{"formula": "Co2B", "sg": "Pnma", "xc": "DFT-r2SCAN", "magnetisation μ_0M computed with the r²SCAN functional [T]": 0.97, "μ0H_a (r2SCAN, self-consistent) [T]": 2.2, "theoretical limit of the maximum energy product (self-consistent r2SCAN) [kJ/m³]": 186, "magnetic hardness parameter κ (self-consistent r2SCAN)": 1.07}